Simulation summary

1. CuAu₂InO₆ (C2/c, monoclinic), electron transport: HSE06 + spin-orbit coupling Seebeck coefficient at 300 K (doping 1e+18 per cm³) -637 μV/K, Seebeck coefficient at 300 K (doping 1e+19 per cm³) -439 μV/K, Seebeck coefficient at 300 K (doping 1e+20 per cm³) -247 μV/K, Seebeck coefficient at 300 K (doping 1e+21 per cm³) -79 μV/K
2. TaN(101̄1) (P6̄2m) contact on orthorhombic Ca₃VN₃(100), coincidence cell 2: r²SCAN+rVV10 with HSE06 band edges (remark: this method failed a lab check: a barrier's change between two metals on one substrate) electron barrier 1.29 eV, hole barrier 0.615 eV
3. Tl₂PaNp₂Se₆ (C2/m, monoclinic): r²SCAN+rVV10 volume 32 Å³/atom
4. CaNi2Ga2 (P4/nmm), (100) surface, 4.1 Å film: WC (remark: doubtful) density of states within about 0.2 eV of the Fermi level 0.411 states/eV per atom
5. α-BaZn2As2 (Pnma), Al on Zn's site, site 4c at 0.05 0.25 0.62: HSE06 (remark: further charges may be stable) transition level above valence band (+1/0) 0.78 eV, transition level below conduction band (+1/0) 0.00 eV
6. AgSbBr₄ (C2/c, monoclinic): r²SCAN+rVV10 hole density of states mass 0.81 m_e, effective density of valence states at 300 K 1.8e+19 per cm³, distance to the next valence band 0.14 eV
7. Gd₃U₂O₁₀ (Cm, monoclinic): r²SCAN+U volume 13 Å³/atom
8. Sr₂Rh₁₂P₇ (P3̄, trigonal): r2SCAN resistivity times mean free path along worst axis 28.2 ×10⁻¹⁶ Ω m²